SnCr3O8 (C2/m, No. 12) / MACE-MPA-0 (machine-learned potential) / unit-cell volume (24 atoms) 257.3 Å³ / volume per atom 10.72 Å³
Ru4VSc3 (P4/mmm, No. 123) / HSE06 / unit-cell volume (Z = 1) 122.9 Å³
Sc3Ga2N5 (R-3m) / r2SCAN / unit-cell volume (hexagonal axes, 30 atoms) 317.0 Å³
Pa2YS3 (I4/mmm, No. 139) / r2SCAN / unit-cell volume 250.8 Å³ / number of formula units Z 2
ordered InAs0.2Sb0.8 (R3m, No. 160) / optB88-vdW / unit-cell volume (hexagonal axes) 1057 Å³ / number of atoms in the cell 30
Sn2Ga2S5 (Pna2_1, No. 33) / AM05 / unit-cell volume (Z = 4) 852.1 Å³
Ni2AlFe3 (P3m1, No. 156) / r²SCAN+rVV10 / unit-cell volume (Z = 1) 70.64 Å³
Lu2Hf4O11 (C2/m) / r2SCAN / unit-cell volume 805.8 Å³ / number of atoms in the cell 68